Within DFT-r2SCAN, Fe4WMg (F-43m) is found to have a Bader volume averaged over Mg sites of 5.1 Å³, a Bader volume averaged over W sites of 20.0 Å³ and a Bader volume averaged over Fe sites of 13.3 Å³.
Within DFT-r2SCAN, Ag5Y (F-43m) is found to have a Bader volume averaged over Y sites of 16.4 Å³ and a Bader volume averaged over Ag sites of 20.1 Å³.